Zr3Fe2Au (P4/mmm) by BLYP → density of states within about 0.2 eV of the Fermi energy 0.848 states/eV per atom
Cr3Si-type Nb<sub>3</sub>Rh by HSEsol → density of states within about 0.2 eV of the Fermi energy 0.345 states/eV per atom
Ti<sub>6</sub>In<sub>2</sub>O (P-3m1), initialized in the C2/m phase by MS0 → density of states within about 0.2 eV of the Fermi energy 0.954 states/eV per atom, energy difference ΔE with respect to the P-3m1 phase 0.00 meV atom⁻¹
Mg3TiRh4 (R-3m), (10-10) surface, 6.3 Å film by DFT-r2SCAN → density of states within about 0.2 eV of the Fermi energy 0.558 states/eV per atom
SrNi4P2 (P42/mnm), (001) surface, 8.7 Å film by DFT-PBEsol → density of states within about 0.2 eV of the Fermi energy 0.890 states/eV per atom
Sc<sub>4</sub>Sb<sub>3</sub>S (Cmmm), lattice fixed to that of Sc<sub>4</sub>As<sub>3</sub>S by r2SCAN+SOC → density of states within about 0.2 eV of the Fermi energy 0.282 states/eV per atom
MgPt<sub>3</sub> (Pm-3m), (111) facet, 6.8 Å thin film by DFT-r2SCAN → density of states within about 0.2 eV of the Fermi energy 0.991 states/eV per atom
Rb<sub>2</sub>NaZnF<sub>6</sub> (I4/mmm), lattice fixed to that of K<sub>2</sub>NaZnF<sub>6</sub> by DFT-HSE06 (remark: doubtful: the average over energy may be far from the value at the Fermi level itself, and can even change the other way) → density of states within about 0.2 eV of the Fermi energy 0.609 states/eV per atom
Hf2CrN3 (Immm) by DFT-PBEsol → density of states within about 0.2 eV of the Fermi energy 0.301 states/eV per atom, spin polarization near E<sub>F</sub> -25.11 %, Hill shear modulus 148.3 GPa, Young's modulus (Voigt–Reuss–Hill average) 374.6 GPa, largest local spin magnetic moment μ<sub>spin</sub> 2.124 Bohr magnetons, Poisson's ratio (Voigt–Reuss–Hill average) 0.263
AlTi<sub>2</sub>NbN<sub>4</sub> (R3m) by TASK → density of states within about 0.2 eV of the Fermi energy 0.269 states/eV per atom
La<sub>2</sub>ScO<sub>2</sub> (I4/mmm) by DFT-HSE06 (remark: doubtful: the k-mesh, or the interpolation on it, may be too coarse) → density of states within about 0.2 eV of the Fermi energy 0.795 states/eV per atom
hcp Hf (P63/mmc), (0001) surface, 7.5 Å film by DFT-r2SCAN → density of states within about 0.2 eV of the Fermi energy 1.726 states/eV per atom
YHfIr<sub>2</sub> (P4/mmm) by SOGGA → density of states within about 0.2 eV of the Fermi energy 0.660 states/eV per atom, average Fermi velocity 4.027 10⁵ m/s, Hill shear modulus 60.20 GPa, Young's modulus (Voigt–Reuss–Hill average) 162.1 GPa, C<sub>11</sub> 235.0 GPa, C<sub>12</sub> 131.9 GPa
Ru<sub>2</sub>NiCu<sub>5</sub> (C2/m), under 5 GPa pressure by DFT-PBEsol → density of states within about 0.2 eV of the Fermi energy 0.829 states/eV per atom
IrNiCuAl (P4mm) by r2SCAN+rVV10 → density of states within about 0.2 eV of the Fermi energy 0.636 states/eV per atom, average Fermi velocity 3.321 10⁵ m/s
PdPtNi<sub>2</sub> (P4/mmm) by DFT-r2SCAN → density of states within about 0.2 eV of the Fermi energy 1.163 states/eV per atom, average Fermi velocity 3.255 10⁵ m/s, spin polarization near E<sub>F</sub> -69.29 %, largest local spin magnetic moment μ<sub>spin</sub> 0.956 Bohr magnetons
Rh<sub>3</sub>In<sub>4</sub> (R-3m) by DFT-PBEsol → density of states within about 0.2 eV of the Fermi energy 0.502 states/eV per atom, Hill shear modulus 54.72 GPa, Young's modulus (Voigt–Reuss–Hill average) 145.4 GPa, C<sub>11</sub> 225.7 GPa, C<sub>12</sub> 111.8 GPa, C<sub>13</sub> 93.44 GPa
V3Fe2 (P4/mmm), (101) surface, 11.2 Å film by DFT-r2SCAN (remark: doubtful) → density of states within about 0.2 eV of the Fermi energy 0.766 states/eV per atom, largest local spin magnetic moment μ<sub>spin</sub> 2.924 Bohr magnetons
TlGaSTe (P3m1) by rev-vdW-DF2 → density of states within about 0.2 eV of the Fermi energy 0.140 states/eV per atom
RbMnSe<sub>2</sub> (I-4m2) by vdW-DF-cx → density of states within about 0.2 eV of the Fermi energy 0.456 states/eV per atom, average Fermi velocity 3.165 10⁵ m/s, spin polarization near E<sub>F</sub> 100 %, largest local spin magnetic moment μ<sub>spin</sub> 3.755 Bohr magnetons
V<sub>4</sub>Mo<sub>3</sub>Ir (P4/mmm) by DFT (LDA) → density of states within about 0.2 eV of the Fermi energy 0.874 states/eV per atom
ZrMnGe<sub>2</sub> (P4/nmm), (101) facet, 10.4 Å thin film by DFT-PBEsol → density of states within about 0.2 eV of the Fermi energy 0.634 states/eV per atom, spin polarization near E<sub>F</sub> -16.29 %, largest local spin magnetic moment μ<sub>spin</sub> 2.838 Bohr magnetons
CoNi<sub>7</sub> (Fm-3m) by DFT-PBEsol (remark: doubtful) → density of states within about 0.2 eV of the Fermi energy 1.522 states/eV per atom
CrAu<sub>2</sub>Pd (P4/mmm) by DFT-PBEsol → density of states within about 0.2 eV of the Fermi energy 0.642 states/eV per atom, average Fermi velocity 3.269 10⁵ m/s, spin polarization near E<sub>F</sub> 86.10 %, Hill shear modulus 54.46 GPa, Young's modulus (Voigt–Reuss–Hill average) 147.7 GPa, C<sub>11</sub> 222.2 GPa